| formula | symmetry | method | result |
|---|---|---|---|
| beta-Mg2P2O7 | C2/m | HSE | cell volume V (22 atoms) 235.4 Å³ |
| ScSI | Pmmn, No. 59 | r2SCAN+rVV10 | volume of the unit cell 176.8 Å³; number of atoms in the cell 6; volume per atom 29.47 Å³ |
| SnGe2Si2 | Cm, No. 8 | LDA | cell volume (20 atoms) 466.2 Å³ |
| YTlPbI6 | P312 | r²SCAN | unit cell volume 421.1 Å³; number of atoms in the cell 9 |
| 4H-Ge | P63/mmc | PET-MAD-S 1.6 (machine-learned potential) | unit cell volume 184.2 Å³; number of atoms in the cell 8 |
| Hf3ZrO8 | C2/c, No. 15 | GGA-PBE | conventional cell volume 545.1 Å³; number of formula units Z 4; volume per atom 11.36 Å³ |
| Ti5Bi2 | C2/m, No. 12 | r²SCAN | volume of the unit cell (Z = 2) 266.7 Å³ |
| Ba2CaSc4In3O2 | I4/mmm, No. 139 | r²SCAN | cell volume V (24 atoms) 584.9 Å³ |
| Sr2ZnGe2Si | P63/mmc | r²SCAN | conventional cell volume (12 atoms) 293.9 Å³; volume per atom 24.49 Å³ |
| CaNb2O6 | C2/m | r²SCAN | unit cell volume 248.0 Å³; number of atoms in the cell 18 |
| Mo6NiS8 | R-3, No. 148 | SevenNet-l3i5 (machine-learned potential) | unit cell volume (hexagonal axes, Z = 3) 806.5 Å³ |
| Be3Zn2SeTe4 | R3m, No. 160 | GGA-PBEsol | cell volume (hexagonal axes, 30 atoms) 696.6 Å³ |
| Pb2Sc4N3 | P-3m1, No. 164 | r²SCAN | unit cell volume (Z = 1) 150.9 Å³ |
| Y2GaSe | P6_3/mmc, No. 194 | r2SCAN+rVV10 | cell volume V (Z = 2) 200.2 Å³ |
| Bi14MoO24 | P1, No. 1 | r²SCAN | volume of the conventional unit cell 665.0 Å³; number of atoms in the cell 39 |
| Co2Pt7 | P-31m, No. 162 | rMS-RPBEl | cell volume V (9 atoms) 129.1 Å³ |
| CdZn4S4Se | R3m, No. 160 | PET-MAD-S 1.6 (machine-learned potential) | unit cell volume (hexagonal axes) 638.6 Å³; number of formula units Z 3 |
| GaInO3 | P6_3/mmc, No. 194 | MACE-MPA-0 (machine-learned potential) | unit cell volume (Z = 2) 120.1 Å³; volume per atom 12.01 Å³ |
| Ti3Nb3Ir2 | R32 | r²SCAN | unit cell volume (hexagonal axes) 390.0 Å³; number of formula units Z 3 |
| NiAs-type CrTe | - | MACE-MPA-0 (machine-learned potential) | cell volume 93.31 Å³; number of formula units Z 2 |
| ZnSeO3 | Pnma, No. 62 | r²SCAN | unit cell volume 229.2 Å³; number of atoms in the cell 20 |
| YPt2Ge | Pnma, No. 62 | r²SCAN | unit cell volume (16 atoms) 291.7 Å³; volume per atom 18.23 Å³ |
| rock-salt SnSe | - | GGA-PBEsol | unit cell volume (8 atoms) 210.1 Å³ |
| RuCo2PtSi8 | P4/mmm, No. 123 | GGA-PBE | volume of the conventional unit cell 170.5 Å³; number of formula units Z 1; volume per atom 14.20 Å³ |